| formula | symmetry | case | functional | result |
|---|---|---|---|---|
| Al2 Li2 Ni3 | I4/mmm, #139 | - | r²SCAN | magnetization M 0.0 Bohr magnetons per atom |
| Mg6 Pd1 Sn2 | P-62m, #189 | - | r²SCAN | modulus of elasticity in shear 23.0 GPa; Young's modulus E 60.1 GPa; Poisson's coefficient ν 0.31; crystal density 4.24 g/cm³; K 51.2 GPa; A^U 0.65 |
| Bi2 Ge1 In2 | C2/m, #12 | on the lattice of In2SnBi2 | HSE06 | calculated band-gap energy 0.0 eV |
| Ni1 Pt1 Zr2 | P2<sub>1</sub>/m, #11 | - | r²SCAN | unscreened Drude ħω_p 3.52 eV; minimum unscreened plasma energy over polarizations 3.21 eV; lowest plasmon energy 14.72 eV; fraction of incident sunlight absorbed by an opaque specimen 42 %; daylight transmittance of a 10 nm film 24 %; spectral width of the hyperbolic regime 0.00 eV |